formula & symmetry & case & method & remark & result \\
\hline
tetragonal HfSiO$_{4}$ & I4$_{1}$/amd, #141 & migration of the Pt interstitial, zircon-type, doubly positive & HSE06 & - & ΔE$_{m}$ ([0 0 1] direction) 1.15 eV \\
cubic SiC & F-43m, #216 & migration of the H interstitial, 3C, singly positive & r²SCAN & - & energy barrier for three-dimensional migration 0.55 eV \\
monoclinic AgPO$_{3}$ & P2$_{1}$/c, #14 & vacancy-mediated Ag self-diffusion, ion charge: 1, path: the easiest & r²SCAN on a learned potential's paths & - & migration barrier E$_{m}$ 0.49 eV \\
SnO2 & - & Mg migration by the interstitial mechanism, rutile, charge +2 & RPA+ on r²SCAN's orbitals & this method missed its lab check & barrier height for migration in the [0 0 1] direction 0.30 eV \\
Fe4O5 & Cmcm & O migration by the vacancy mechanism, charge: -2, path: the easiest & r²SCAN+U on a learned potential's paths & - & migration barrier E$_{m}$ 0.27 eV \\
Cu$_{2}$O & - & migration of the H interstitial, cuprite, singly negative & HSE06 & The lowest form's or the saddle's largest moves, in the smaller cell and then in HSE06, add up to over 0.8 Å, so HSE06's value is less sure; this method missed its lab check & migration barrier in all three dimensions 0.21 eV \\
InP & - & migration of the O interstitial, zinc-blende, net charge 0 & RPA+ on HSE06's orbitals & - & migration barrier in all three dimensions 2.29 eV \\
2H-SnS$_{2}$ & P-3m1, #164 & vacancy-mediated S self-diffusion, ion charge: -2, path: the easiest & HSE06 on a learned potential's paths & - & migration barrier E$_{m}$ 1.19 eV \\